DFT results

DFT-r2SCAN run on tetragonal ScRu2Ga (P4/mmm, tetragonal) finished: unscreened Drude plasma frequency ħω_p = 5.71 eV, minimum unscreened ħω_p over polarizations = 5.63 eV, lowest plasmon energy ħω_pl = 16.13 eV, −ε′/ε″ (633 nm) = 0.10, fraction of incident sunlight absorbed by an opaque specimen = 43 %, fraction of daylight transmitted by a 10-nm-thick film = 44 %
DFT-r2SCAN run on tetragonal SrAgGaGe2 (I-4m2, tetragonal) finished: unscreened Drude plasma frequency ħω_p = 3.21 eV, lowest plasmon energy ħω_pl = 13.28 eV, fraction of incident sunlight absorbed by an opaque specimen = 45 %, fraction of daylight transmitted by a 10-nm-thick film = 19 %, spectral extent of optical hyperbolicity = 0.00 eV, mean imaginary dielectric constant ε₂ due to interband transitions at wavelengths of 800 to 2500 nm = 31
DFT-r2SCAN run on Hf2ZrIrAg2Al3 (Amm2) finished: unscreened Drude plasma frequency ħω_p = 3.04 eV, minimum unscreened ħω_p over polarizations = 2.71 eV, lowest plasmon energy ħω_pl = 14.78 eV, −ε′/ε″ (633 nm) = 0.03, fraction of incident sunlight absorbed by an opaque specimen = 47 %, fraction of daylight transmitted by a 10-nm-thick film = 30 %
DFT-r2SCAN run on trigonal Ti2Ta4W3 (P-3m1, trigonal) finished: unscreened Drude plasma frequency ħω_p = 4.83 eV, minimum unscreened ħω_p over polarizations = 4.64 eV, lowest plasmon energy ħω_pl = 22.10 eV, fraction of incident sunlight absorbed by an opaque specimen = 36 %, fraction of daylight transmitted by a 10-nm-thick film = 28 %, spectral extent of optical hyperbolicity = 0.00 eV
DFT-r2SCAN run on orthorhombic Nb4MoRh5 (Pmmm, orthorhombic) finished: unscreened Drude plasma frequency ħω_p = 6.71 eV, minimum unscreened ħω_p over polarizations = 6.03 eV, lowest plasmon energy ħω_pl = 9.76 eV, fraction of incident sunlight absorbed by an opaque specimen = 33 %, fraction of daylight transmitted by a 10-nm-thick film = 11 %, spectral extent of optical hyperbolicity = 0.00 eV
DFT-r2SCAN run on hexagonal Hf2MoB6 (P6/mmm, hexagonal) finished: unscreened Drude plasma frequency ħω_p = 5.95 eV, minimum unscreened ħω_p over polarizations = 5.77 eV, lowest plasmon energy ħω_pl = 22.30 eV, −ε′/ε″ (633 nm) = 0.17, fraction of incident sunlight absorbed by an opaque specimen = 39 %, fraction of daylight transmitted by a 10-nm-thick film = 32 %
DFT-r2SCAN run on tetragonal Pd7InBi2 (I4/mmm, tetragonal) finished: unscreened Drude plasma frequency ħω_p = 4.29 eV, minimum unscreened ħω_p over polarizations = 3.86 eV, lowest plasmon energy ħω_pl = 9.76 eV, −ε′/ε″ (633 nm) = 0.50, fraction of incident sunlight absorbed by an opaque specimen = 35 %, fraction of daylight transmitted by a 10-nm-thick film = 25 %
DFT-r2SCAN run on Sr2AgAu (P21/m) finished: unscreened Drude plasma frequency ħω_p = 4.08 eV, minimum unscreened ħω_p over polarizations = 3.50 eV, lowest plasmon energy ħω_pl = 7.35 eV, −ε′/ε″ (633 nm) = 0.49, fraction of incident sunlight absorbed by an opaque specimen = 39 %, fraction of daylight transmitted by a 10-nm-thick film = 45 %
DFT-r2SCAN run on monoclinic Sr2Rh3As2 (C2/m, monoclinic) finished: unscreened Drude plasma frequency ħω_p = 3.15 eV, minimum unscreened ħω_p over polarizations = 0.86 eV, lowest plasmon energy ħω_pl = 14.03 eV, fraction of incident sunlight absorbed by an opaque specimen = 48 %, fraction of daylight transmitted by a 10-nm-thick film = 32 %, spectral extent of optical hyperbolicity = 0.00 eV
r²SCAN+rVV10 run on rhombohedral CaLa4Y3Se8 (R-3m, rhombohedral) finished: unscreened Drude plasma frequency ħω_p = 4.44 eV, minimum unscreened ħω_p over polarizations = 4.37 eV, lowest plasmon energy ħω_pl = 11.50 eV, −ε′/ε″ (633 nm) = 0.46, fraction of incident sunlight absorbed by an opaque specimen = 42 %, fraction of daylight transmitted by a 10-nm-thick film = 72 %
DFT-r2SCAN run on tetragonal HfCuGeAs (P4/nmm, tetragonal) finished: unscreened Drude plasma frequency ħω_p = 3.33 eV, minimum unscreened ħω_p over polarizations = 1.68 eV, lowest plasmon energy ħω_pl = 18.42 eV, fraction of incident sunlight absorbed by an opaque specimen = 48 %, fraction of daylight transmitted by a 10-nm-thick film = 24 %, spectral extent of optical hyperbolicity = 0.00 eV
DFT-r2SCAN run on orthorhombic Mg3Ag (Pmmn, orthorhombic) finished: unscreened Drude plasma frequency ħω_p = 7.12 eV, lowest plasmon energy ħω_pl = 10.91 eV, −ε′/ε″ (633 nm) = 1.3, fraction of incident sunlight absorbed by an opaque specimen = 20 %, fraction of daylight transmitted by a 10-nm-thick film = 18 %, spectral extent of optical hyperbolicity = 0.00 eV